Calculated properties

DFT (r2SCAN) run on CoGe4Ni3 (Pm, monoclinic) finished: unit cell volume (Z = 1) = 105.2 Å³
DFT (PBEsol) run on Br4K2Pb (C2/m, monoclinic) finished: unit cell volume (14 atoms) = 492.0 Å³
DFT (PBE) run on D019 SnTi3 finished: unit cell volume (8 atoms) = 146.5 Å³, volume per atom = 18.31 Å³
PET-MAD-S 1.6 (machine-learned potential) run on CHfNTa (R3m, rhombohedral) finished: unit cell volume (hexagonal axes) = 138.3 Å³, number of atoms in the cell = 12
r²SCAN+rVV10 run on Al2As8Ga3In3 (I-43m, cubic) finished: unit cell volume = 1569 Å³, number of atoms in the cell = 64
DFT (PBEsol) run on RhCoPt2 (C2/m) finished: unit cell volume = 109.9 Å³, number of formula units Z = 2
HSE06+D3 run on AgCNO (P2_1/m, monoclinic) finished: unit cell volume = 127.6 Å³, number of atoms in the cell = 8, volume per atom = 15.95 Å³
hybrid DFT (HSE06) run on Ag2Ba2InS2Se4Y (C2/m, monoclinic) finished: unit cell volume = 616.9 Å³, number of atoms in the cell = 24
DFT (r2SCAN) run on PbMo6S8 (R-3) finished: unit cell volume (hexagonal axes) = 864.0 Å³, number of formula units Z = 3
r²SCAN+rVV10 run on GaTe4Zr2 (C2/m, monoclinic) finished: unit cell volume = 428.7 Å³, number of atoms in the cell = 14
PBEsol+D3(BJ) run on Mg2SSeTe2Zn2 (Pm, monoclinic) finished: unit cell volume = 208.7 Å³, number of formula units Z = 1
DFT (r2SCAN) run on Cd3Hg2Te5 (Imm2, orthorhombic) finished: unit cell volume = 707.6 Å³, number of formula units Z = 2
LAK run on SrMg3PbN4 (Cm) finished: unit cell volume = 270.3 Å³, number of atoms in the cell = 18
rSCAN run on Pb2Rh (Fm-3m, cubic) finished: unit cell volume (Z = 4) = 290.5 Å³
SevenNet-l3i5 (machine-learned potential) run on BaHfMgO6Zr (Pmmm, orthorhombic) finished: unit cell volume = 144.8 Å³, number of atoms in the cell = 10
rVV10 run on I4LiY (C2/m, monoclinic) finished: unit cell volume (12 atoms) = 440.8 Å³